r2SCAN with HSE06 band edges predicts that the point defect v_Zn in IGZO (space group No. 63) has a (2+/0) charge transition level above the VBM of 0.27 eV, a (2+/0) charge transition level below the CBM of 2.47 eV, a (1-/2-) charge transition level above the VBM of 1.73 eV and a (1-/2-) charge transition level below the CBM of 1.01 eV.

r²SCAN predicts that lanthanum diarsenide (space group No. 9) has a conduction-band effective mass at 11° from the normal to the (001) plane of 0.46 m₀, an electron effective mass at 11° from the a axis of 0.51 m₀ and an electron effective mass along b of 1.0 m₀.

r²SCAN predicts that manganese thiochromite (space group No. 12) (evaluated at temperature T = 300 K) has a median mean free path of heat-carrying phonons of 24 nm, a median speed of heat-carrying phonons of 3.1 km/s and a median phonon scattering time for heat-carrying modes of 8.0 ps.

r2SCAN+rVV10 with HSE06 band edges predicts that VB2(10-11) on top of TlInS2(0001) (remark: this method failed a lab check: a barrier's change between two metals on one substrate) has a Schottky barrier to the conduction band of -0.115 eV and a Schottky barrier to the valence band of 0.898 eV.

r²SCAN gives NaLiZnTe2 (space group No. 119) a lowest ω_opt(Γ) (< 0 if imaginary) of 10.62 cm^-1.

HSE gives the point defect Br_i in O60Al40 glass (remark: this method missed its lab check; a learned potential made the glass; often inside a band) a site-to-site standard deviation of the vertical transition level (0 → +1) relative to the valence band maximum of 0.11 eV.

HSE gives the point defect B_C (site 4 of 4) in Ta7VC8 (space group No. 2) (site fraction 1/16) a substitution energy of -0.1 eV.

r2SCAN+rVV10 gives MgGeP2(001) on top of CdSnP2(100) an ideal work of separation of 2.51 J/m^2 and a d_min across the interface of 2.28 Å.

r²SCAN predicts that CaTi(PO4)2 (space group C2/c) has a Fröhlich α (holes) of 7.55 and an average ħω_LO of 77 meV.

r²SCAN predicts that V2Cr2Al5 (space group No. 71) (+2% isotropic strain within the (001) plane) has a volume per atom of 15 Å³/atom.

r2SCAN+rVV10 predicts that Immm RbO(011) on Fm-3m TmN(100) has a work of separation W_sep of 0.26 J/m^2, a minimum atom–atom distance between film and substrate of 3.47 Å and an interface dipole of -1.12 eV.

r²SCAN predicts that NaLiS (space group No. 129) has an E_form of -1.4 eV per atom.

r²SCAN gives Ti2PtCu (space group No. 139) a real part of the relative permittivity at 633 nm of -6.0 and an imaginary part of the dielectric function at 633 nm of 15.

r²SCAN predicts that Sc6Zr2N (space group No. 15) has a volume per atom of 22 Å³/atom.

r²SCAN predicts that Cu4Al (space group No. 87) has an average interband contribution to Im(ε) in the 800–2500 nm range of 19.

r2SCAN+rVV10 predicts that Rb3Sr2US6 (space group No. 12) has a volume per atom of 29 Å³/atom.